When Cu2Th3S7 [P21/c] is calculated with r²SCAN, the computed band gap is 1.6 eV.

We ran r²SCAN + SOC on hole-type charge carriers in sodium lanthanum double sulfate (NaLa(SO4)2) [P-1] (remark: The holes are so heavy that they may hop rather than move in bands, which the calculation assumes) and found that its peak relaxation-time-normalized power factor at 300 K is 7.9 ×10¹⁰ W/(m K² s), its peak relaxation-time-normalized power factor at 600 K is 8.7 ×10¹⁰ W/(m K² s) and its peak relaxation-time-normalized power factor at 900 K is 8.4 ×10¹⁰ W/(m K² s).

When the Al3Sc(111)/TiAl-ended Ti3AlC(001) (antiperovskite type) interface is calculated with r²SCAN+rVV10, the film–substrate separation is 2.31 Å.

When Cs2LiAlBi2 [Ibam] is calculated with r²SCAN+rVV10, the magnitude of the Li quadrupole coupling constant is 0.080 MHz, the highest zero-field quadrupole resonance frequency of the Li nuclei is 0.041 MHz, the aluminum electric field gradient (Vzz) is 0.36 ×10²¹ V/m², the electric field gradient asymmetry η at the aluminum nucleus is 0.11, the magnitude of the Al quadrupole coupling constant is 1.27 MHz and the highest zero-field quadrupole resonance frequency of the Al nuclei is 0.380 MHz.

We ran r²SCAN on TaMnP [Pnma] (remark: metallic, and in good metals electrons carry most of the heat) and found that its K/G is 1.60, its longitudinal sound velocity vL is 5.74 km/s, its speed of sound (transverse waves) is 3.35 km/s, its average elastic wave velocity vm is 3.72 km/s, its Debye temperature (ΘD) is 468 K and its lower limit of lattice thermal conductivity is 1.2 W/m-K.

When potassium tetrachlorogallate (KGaCl4) [Pnna] is calculated with r²SCAN+rVV10, the electron m* (∥ a) is 0.55 m_e, the electron effective mass along b is 0.61 m_e and the electron effective mass along [001] is 0.61 m_e.

We ran r²SCAN on GePN3 [P21] and found that its me* is 0.55 m_e.

When Y2TiO5 [P21/c] is calculated with r²SCAN, the magnetization M is 0.0 μ_B/atom.